{"formula": "Mg3In5Ga3", "sg": "No. 189", "xc": "DFT-r2SCAN", "principal component of the electric field gradient at the magnesium site [×10²¹ V/m²]": 1.55, "EFG asymmetry parameter η at the Mg site": 0.09, "unsigned quadrupole coupling constant (QCC) of Mg [MHz]": 7.48, "highest Mg NQR frequency [MHz]": 2.24, "principal component of the electric field gradient at the gallium site [×10²¹ V/m²]": -5.17, "EFG asymmetry parameter η at the Ga site": 0.57}
{"formula": "YRh5/gallium nitride (0001)", "xc": "DFT-r2SCAN", "interface energy per unit area [J m⁻²]": 0.83}
{"formula": "Na2TaPN4", "sg": "No. 82", "xc": "DFT-r2SCAN", "SOC-corrected cohesive energy [eV/atom]": 4.95}
{"formula": "Y2Mo2O7", "sg": "No. 88", "xc": "r2SCAN+U", "principal component of the electric field gradient at the yttrium site [×10²¹ V/m²]": -10.9, "EFG asymmetry parameter η at the Y site": 0.69, "principal component of the electric field gradient at the molybdenum site [×10²¹ V/m²]": 11.9, "EFG asymmetry parameter η at the Mo site": 0.56, "unsigned quadrupole coupling constant (QCC) of Mo [MHz]": 6.32, "highest Mo NQR frequency [MHz]": 1.80}
{"formula": "Rb3CeF7", "sg": "Cm", "xc": "r2SCAN shifted to the HSE06 gap", "RI (long-wavelength limit)": 1.46, "electronic contribution to the dielectric constant": 2.13, "index of refraction n for 589 nm light": 1.48, "optical anisotropy Δn in the long-wavelength limit": 0.007, "birefringence Δn at 589 nm": 0.007, "Abbe coefficient": 43}
{"formula": "RbKCdBr4", "sg": "No. 11", "xc": "r2SCAN+rVV10", "V/N [Å³/atom]": 35.4}
{"formula": "La2CuPN", "sg": "P21/m", "xc": "DFT-r2SCAN", "density of states at the Fermi level [per eV per atom]": 0.43}
{"formula": "Y5TeSe4", "sg": "No. 12", "xc": "r2SCAN+rVV10", "mean Bader atomic volume of yttrium [Å3]": 16.4, "mean Bader atomic volume of tellurium [Å3]": 38.2, "mean Bader atomic volume of selenium [Å3]": 31.6}
{"formula": "BeLi2SnS4", "sg": "No. 82", "xc": "DFT-r2SCAN", "lowest optical-branch frequency at the BZ center (negative for an imaginary mode) [cm-1]": 127.1, "direction-averaged optical dielectric constant": 4.722, "isotropically averaged refractive index n(λ → ∞)": 2.173, "optical anisotropy Δn (ne − no)": 0.079}
{"formula": "FeNi7", "sg": "No. 123", "case": "double counting: fixed, bands: r2scan, kelvin: 600", "xc": "r2SCAN+DMFT at 600 K with a fixed double counting, paramagnetic", "gap in the paramagnetic DMFT spectral function [eV]": 0.0, "maximum persistent local moment μ_loc (one Cartesian component, paramagnetic DMFT) [μB]": 2.40, "largest instantaneous local magnetic moment along one axis from DMFT [μB]": 2.68}
{"formula": "Er3InN", "sg": "No. 221", "xc": "DFT-r2SCAN", "mean Bader charge on erbium atoms [e]": 1.40, "mean Bader charge on indium atoms [e]": -2.19, "mean Bader charge on nitrogen atoms [e]": -2.02}
{"formula": "Sn5C", "sg": "No. 166", "xc": "DFT-r2SCAN", "largest local moment [μB]": 0.19, "saturation magnetization [T]": 0.00, "magnitude of the spin polarisation of the Fermi-level density of states [%]": 0.00, "FM stabilisation energy against the most favourable competing order [meV per magnetic atom]": -9}